First-principles data

* HfNi2Ga/Si(110) interface: r2SCAN with HSE06 band edges (remark: this method failed its lab check) n-type Schottky barrier 0.43 eV, p-type Schottky barrier 0.69 eV
* Fm-3m TbTe(100) on Cc Cu2GeS3(010): r2SCAN+rVV10 with HSE06 band edges (remark: this method failed a lab check: a barrier's change between two metals on one substrate; 4f levels left out) n-type Schottky barrier 0.11 eV, p-type Schottky barrier 1.12 eV
* TaSn2/GaAs(110) interface: r2SCAN with HSE06 band edges (remark: this method failed its lab check) n-type Schottky barrier 0.97 eV, p-type Schottky barrier 0.26 eV
* fcc Cu(110) on rhombohedral LaSb5O12(10-14): r2SCAN+rVV10 with HSE06 band edges (remark: this method failed a lab check: a barrier's change between two metals on one substrate) n-type Schottky barrier 1.50 eV, p-type Schottky barrier 3.21 eV
* antifluorite Rh2P(111) on trigonal CaMg2N2(0001): r2SCAN+rVV10 with HSE06 band edges (remark: this method failed a lab check: a barrier's change between two metals on one substrate) n-type Schottky barrier 2.71 eV, p-type Schottky barrier 0.60 eV
* Nb3Ga/ZnS(110) interface: r2SCAN with HSE06 band edges (remark: this method failed its lab check) n-type Schottky barrier 1.43 eV, p-type Schottky barrier 1.93 eV
* NaCl-type ThGe(100) on tetragonal PbTiO3(210): r2SCAN+rVV10 with HSE06 band edges (remark: this method failed a lab check: a barrier's change between two metals on one substrate) n-type Schottky barrier 0.27 eV, p-type Schottky barrier 2.59 eV
* NbPd3/GaN(000-1) interface: r2SCAN with HSE06 band edges (remark: this method failed its lab check) n-type Schottky barrier 1.16 eV, p-type Schottky barrier 1.99 eV